DFT results

crystal & space group & method & result \\
\hline
triclinic C$_{12}$H$_{16}$GaNO$_{5}$W & P$\bar{1}$, triclinic & r2SCAN+rVV10 & energy above the convex hull 319 meV/atom; crystal binding energy relative to isolated atoms 4.75 eV/atom; ρ 2.26 g/cc; heat of formation with spin-orbit effects included -0.292 eV/atom \\
rhombohedral PuRbF$_{6}$ & R$\bar{3}$, rhombohedral & r2SCAN+U & energy above the convex hull 0.0 meV/atom; ρ 5.41 g/cc \\